ScVP (scandium vanadium phosphide) in Pnma, orthorhombic by r²SCAN → V–P nearest-neighbor distance 2.44 angstrom, Sc–P nearest-neighbor distance 2.67 angstrom
CaLaON in Pmma by r²SCAN → VB1–VB2 splitting 0.22 eV
BiTa₇O₁₉ (bismuth tantalum oxide) in P6̄c2, hexagonal, Ni_Ta center, Wyckoff position 2c at (1/3, 2/3, 0) by r²SCAN with HSE06 band edges (remark: further charges may be stable) → unpaired electron count at charge +2 1, unpaired electron count at charge -1 0.00, unpaired electron count at charge -2 1, unpaired electron count at charge -3 2
CsLiNpCl₆ (cesium lithium neptunium chloride) in P3̄1c, trigonal by r²SCAN+rVV10 → electron effective mass mn* (density of states) 19 m0, effective conduction band density of states (300 K) 2.2e+21 cm^-3, gap to the next-higher conduction band in the same spin channel 0.00 eV, ΔE from CBM to opposite-spin CBM 0.48 eV, m*_DOS,h 26 m0, effective density of states in the valence band at 300 K 3.4e+21 cm^-3
Te₅₈Ge₃₇In₅ glass by r²SCAN+rVV10 (remark: a learned potential made the glass) → material density 5.544 g/cc, E-modulus 26.628 GPa, average coordination number Z 2.917, average bond length 2.737 angstrom, formation energy per atom (E_form) 0.012 eV atom⁻¹
Sr4N2IBr in R-3m by r²SCAN → r²SCAN bandgap excluding SOC 2.24 eV
AlZr₃C₂ MAX phase in P6₃/mmc, hexagonal by r²SCAN → rms vibrational amplitude of zirconium along a single axis at T = 0 K 0.032 angstrom, rms vibrational amplitude of aluminum along a single axis at T = 0 K 0.069 angstrom, rms vibrational amplitude of carbon along a single axis at T = 0 K 0.052 angstrom
ZnZrNb₂O₈ (zinc zirconium niobium oxide) in P2, monoclinic by r²SCAN (remark: without LO-TO splitting) → highest Γ-point phonon frequency 832 cm-1
BiCuP2Se6 in R-3 by DD-r²SCANH with spin-orbit coupling → energy by which the lowest direct gap exceeds the band gap with the DD-r2SCANH functional 0.21 eV
Sc₃Ni₂₀B₆ (scandium nickel boride) in Fm3̄m, cubic by r²SCAN → formation energy per atom -0.43 eV atom⁻¹
Ca₂TeS in P6₃/mmc, hexagonal by r²SCAN+rVV10 → electron effective mass 0.48 m0
Al₂MgSiP₄ in Pmc2₁, orthorhombic by HSE06 → theoretical smallest direct gap 2.50 eV
α-germanium monoselenide in Pnma, orthorhombic, Se(3d) photoemission peak, reference: 2H-NbSe2, in space group 194 by r²SCAN → VBM-referenced binding energy (BE) 53.78 eV, binding energy shift ΔEB 0.68 eV, initial-state BE shift 0.44 eV, final-state contribution to the core-level shift 0.23 eV
ZrAuGa in F-43m by HSE06 → theoretical smallest direct gap 1.01 eV
(211)-oriented lanthanum zirconate surface in Fd3̄m, cubic, top layer half a layer of LaZr, then 2 O by r²SCAN → vertical relaxation of surface zirconium (negative towards the centre of the slab) -0.17 angstrom, vertical relaxation of surface lanthanum (negative towards the centre of the slab) -0.10 angstrom
CsOH·2H2O in Pca21, interstitial Li by r²SCAN with HSE06 band edges (remark: further charges may be stable) → zero-phonon energy for hole capture at a centre of charge 0 4.82 eV, E_rel (h⁺ capture at q = 0) 3.65 eV, mean phonon energy ħω for hole capture at q = 0 174 meV, ΔEb (classical, nonradiative hole capture, q = 0) 0.09 eV
Ca₂MgAs₂ (calcium magnesium arsenide) in Cmc2₁, orthorhombic, Li_Ca center, position 4a, x/a = 0, y/b = 0.03, z/c = 0 by r²SCAN+rVV10 with HSE06 band edges → (0/-) CTL above the VBM 0.04 eV, (0/-) CTL below the CBM 1.86 eV
Ti₃N₂ (titanium nitride) in R3̄c, rhombohedral by r²SCAN → (ρλ)_max (worst transport axis) 22.6 ×10⁻¹⁶ Ω m²
4H-silicon carbide, [11̄00], [0001] shear strain component = +2.4% by PBEsol → theoretical energy gap 2.01 eV [observed: unstrained SiC (4H, P63mc): band gap 3.2 eV (300 K)]
CoSi₂(110)/Mo₃Te₄(101̄1) interface by r²SCAN+rVV10 → work of separation (WoS) 1.04 J m⁻², closest atomic contact across the interface 2.51 angstrom, ΔΦ (film relative to the substrate) 0.04 eV
Mg₈Pd₂Al intermetallic in C2/m, monoclinic by r²SCAN → volume-normalised absorption cross-section of a small spherical particle in water over 400–700 nm 10 μm²/μm³, volume-normalised absorption cross-section of a small spherical particle in water over 700–1350 nm 1.9 μm²/μm³
Zr2TiPtS8 in P2/m by MACE-MPA-0+D3(BJ) (machine-learned potential) → bulk modulus 39 GPa
La₃Ni₄Si₂ (lanthanum nickel silicide) in C2/m, monoclinic by r²SCAN → C11 115 GPa, C12 49.3 GPa, C13 65.0 GPa, C22 144 GPa, C23 61.1 GPa, C33 125 GPa
VCrPt₆ intermetallic in P4/mmm, tetragonal, (001) biaxial strain, ε = -1.5% by HSE06 (remark: doubtful: the cells may be in different spin or electronic states, so their differences needn't come from the stated change) → mean density of states in a window of roughly ±0.2 eV centred on EF 0.594 states/eV per atom, spin polarization near the Fermi level 29.05 %, max. atomic spin moment ms 3.491 μ_B, strain energy Es 5.548 meV per atom
As2Se2S in R-3m by r²SCAN+rVV10 → magnetization M 0.00 μB/atom
BaLaAuSe2S in Cmcm by r²SCAN+rVV10 → hull distance 16 meV per atom, energy of cohesion 4.97 eV atom⁻¹, D_calc 6.79 g/cc, formation energy with SOC -1.844 eV atom⁻¹
Cs₃Er₂I₉ (cesium erbium iodide) in P6₃/mmc, hexagonal by r²SCAN+rVV10 → electron effective mass mn* (density of states) 0.78 m0, effective conduction band density of states (300 K) 1.7e+19 cm^-3, energy separation between the two lowest conduction bands 0.00 eV, hole effective mass mh* 1.8 m0, m*_DOS,h 2.0 m0, effective density of states in the valence band at 300 K 7e+19 cm^-3
Ba2PtSiO6 in P-3m1 by r²SCAN → D_calc 6.91 g/cc, E_compound − E_competing phases 104 meV per atom, energy of cohesion 5.53 eV atom⁻¹
GaPO₂S₂ in P1, triclinic by r²SCAN → mean atomic volume 19.2 Å³/atom
Ba2SrSb2 in P21/c, (21-2) surface by r²SCAN+rVV10 → E_surf 0.62 J m⁻²
PtRbO₆Br in P312, trigonal by r²SCAN+D3(BJ)-ATM → lowest q = 0 optical phonon frequency ν_opt (minus sign if imaginary) 70.13 cm-1, mean clamped-ion dielectric constant 4.563, mean long-wavelength refractive index 2.136
SnIrS (tin iridium sulfide) in P2₁/c, monoclinic, T/K = 300 by r²SCAN → 50% quantile of the κL-weighted phonon frequency distribution 50 cm-1, 90% quantile of the κL-weighted phonon frequency distribution 101 cm-1